Calculations on Cu4AuAl (No. 12) with r2SCAN meta-GGA yield a unit-cell volume (12 atoms) of 155.8 Å³.
With r2SCAN meta-GGA, we obtain for RuNb2O6 (No. 60) a volume of the conventional unit cell of 406.8 Å³ and a number of formula units Z of 4.
With SevenNet-l3i5 (machine-learned potential), we obtain for NbVO5 (No. 8) a volume of the conventional unit cell (Z = 2) of 193.7 Å³.
Calculations on ordered CsSrAs0.5Sb0.5 (No. 99) with r2SCAN meta-GGA yield a unit cell volume of 270.6 Å³ and a number of atoms in the cell of 6.
Calculations on Al4GaN5 (No. 160) with DFT (PBEsol) yield a cell volume V (hexagonal axes) of 319.8 Å³, a number of formula units Z of 3 and a volume per atom of 10.66 Å³.
Calculations on CaCuGe3 (No. 10) with r2SCAN meta-GGA yield a cell volume (10 atoms) of 192.3 Å³.
With r2SCAN meta-GGA, we obtain for K2NaAuO (No. 123) a cell volume V (Z = 1) of 126.5 Å³.
With r2SCAN meta-GGA, we obtain for Nb6V (No. 12) a conventional cell volume (14 atoms) of 243.1 Å³.